Simulation summary

With r2SCAN, we obtain for an isolated Si solute atom in ε-hafnium dihydride (remark: it replaces Hf; with a chemical potential of -0.38 eV for the replaced atom) an impurity solution energy relative to its pure element of 4.01 eV. Calculations on a dilute Te solute in D019 WCo3 (space group P63/mmc) with r2SCAN (remark: it replaces W; with a chemical potential of 0.0 eV for the replaced atom) yield an impurity solution energy relative to its pure element of 1.70 eV.